orthorhombic ordered In₀.₅Al₀.₅N [Pna2₁, No. 33]; the Bethe-Salpeter equation for an X-ray absorption spectrum (on r2SCAN's bands) (remark: at one of N's 2 sites); BSE-calculated cross-section σ at the first peak of the nitrogen K-edge NEXAFS spectrum 1.85 Mb